DFT results

Q: What does r2SCAN give for kieserite-type ZnSeO<sub>4</sub>·H<sub>2</sub>O (absolute temperature 300 K)?
A: The median heat-carrier speed is 2.3 km s⁻¹.

Q: What does r2SCAN give for YbPrS<sub>3</sub> (Cmcm) (absolute temperature 300 K)?
A: The median phonon group velocity (heat-carrying modes, minimum-κ direction) is 1.4 km s⁻¹ and the median relaxation time of heat-carrying phonons along the lowest-κ direction is 9.1 ps.